First-principles data

According to r2SCAN, La8Al3Ge9 (C2/m) has an E_form of -0.79 eV/atom.

According to r2SCAN, triclinic AgZnF5 (P-1) has an E_form of -1.74 eV/atom.